First-principles data

- amorphous Si2N2O, Co on Si's site, mean over sites, Fermi level at the valence band's top, against fcc Co and Si: r²SCAN (remark: the same calculation in HSE06 failed its lab check in oxides; a learned potential made the glass) formation energy (charge +1) 5.44 eV, formation energy (charge 0) 5.23 eV, formation energy (charge -1) 5.88 eV, formation energy (charge -2) 7.86 eV
- amorphous HfAl2O5, S on O's site, mean over sites, Fermi level at the valence band's top, against orthorhombic S8 and O2 molecules: r²SCAN (remark: the same calculation in HSE06 failed its lab check; a learned potential made the glass) formation energy (charge +2) 1.70 eV, formation energy (charge +1) 3.21 eV, formation energy (charge 0) 4.01 eV, formation energy (charge -1) 8.46 eV
- amorphous SnO2, Br on O's site, mean over sites, Fermi level at the valence band's top, against solid Br2 and O2 molecules: r²SCAN (remark: the same calculation in HSE06 failed its lab check; a learned potential made the glass; only 1 of 6 sites gave a value) formation energy (charge 0) 4.99 eV